First-principles data

Calculations on K2SnAs2 (space group Ibam) with r2SCAN yield a unit cell volume (20 atoms) of 679.3 Å³.

Calculations on GdBiTe3 (space group R-3m) with r2SCAN+rVV10 yield a unit cell volume (hexagonal axes, 30 atoms) of 1060 Å³ and a volume per atom of 35.33 Å³.

Calculations on LiBiZrF8 (space group I-4) with r2SCAN yield a unit cell volume of 291.9 Å³ and a number of formula units Z of 2.

With mBEEF, we obtain for RuPt3 (space group P4/mmm) a unit cell volume (Z = 1) of 57.05 Å³.